Rb2HgCl4 (P4/mmm, #123) / r2SCAN+rVV10 / unit cell volume (Z = 1): 232.7 Å³
Ta3Cr (P4/mmm, #123) / r2SCAN / unit cell volume: 65.66 Å³ / number of formula units Z: 1
magnesium cyanamide (R-3m, #166) / PBEsol / unit cell volume (hexagonal axes, Z = 3): 129.9 Å³
Mg3Rh2Cu (P4/mmm, #123) / r2SCAN / unit cell volume: 89.15 Å³ / number of formula units Z: 1
Fe2Ni8Ge (C2/m, #12) / r2SCAN / unit cell volume: 241.8 Å³ / number of formula units Z: 2 / volume per atom: 10.99 Å³
SrMgAuSi2 (I-4m2, #119) / SG4 / unit cell volume: 198.8 Å³ / number of formula units Z: 2
lithium thiogallate (Pna21, #33) / HSE06+D3 / unit cell volume (16 atoms): 306.4 Å³
HfZrTi6O16 (P1, #1) / PBE (remark: doubtful: the cells may differ in a second way, such as a distortion that only some of them made, so their differences needn't come from the stated change) / unit cell volume (24 atoms): 297.6 Å³